| compound | symmetry | case | functional | remark | result |
|---|---|---|---|---|---|
| NaCaErF6 | P3 | element: Na, temperature: 600, vacancies: 2 | PET-OMat, by classical dynamics | an upper limit | log10 of Na's tracer diffusion coefficient (or its upper limit) at 600 K with 2% of its sites empty, in dynamics under a universal potential -5.47 cm²/s; log10 of Na's ionic conductivity (or its upper limit) at 600 K with 2% of its sites empty, in dynamics under a universal potential -0.52 S/cm |
| Cr2VO7 | P63 | - | r²SCAN+U | the magnetic order is undecided | magnetic moment 0.00 μB/atom |